r2SCAN+rVV10 predicts that K₃AuSe₂ (R-3c) has an energy above hull of 0.0 meV/atom, a cohesive energy of 3.09 eV/atom, a density of 3.85 g/cm³ and a formation energy with spin-orbit coupling of -1.089 eV/atom. r2SCAN+rVV10 gives C₂₄H₁₂I₄N₂ (P-1) an energy above hull of 388 meV/atom, a cohesive energy of 5.23 eV/atom, a density of 2.52 g/cm³ and a formation energy with spin-orbit coupling of 0.214 eV/atom.